Computed values

crystal; symmetry; method; result
YBiCl6; R3; DFT-r2SCAN; volume of the conventional unit cell (hexagonal axes, Z = 3) 786.0 Å³
CuSnAgIn; Pmm2; SevenNet-0 (machine-learned potential); volume of the conventional unit cell (8 atoms) 167.2 Å³
PtAg₂; P3̄m1; DFT-PBEsol; "volume of the conventional unit cell 47.57 Å³; number of atoms in the cell 3"
ordered NaAl₀.₇₅Ga₀.₂₅PH; Cm; DFT-r2SCAN; volume of the conventional unit cell (32 atoms) 549.7 Å³
Sr2Rh; Fm-3m; rev-vdW-DF2; volume of the conventional unit cell (Z = 4) 383.0 Å³
Ca2TiO4; I4/mmm; MACE-MPA-0 (machine-learned potential); volume of the conventional unit cell (Z = 2) 178.2 Å³
BaPd₃S₄; Pm3̄n; DFT-r2SCAN; "volume of the conventional unit cell 322.9 Å³; number of atoms in the cell 16"
Ca₃Ga; Fm3̄m; DFT-PBEsol; volume of the conventional unit cell (Z = 4) 465.1 Å³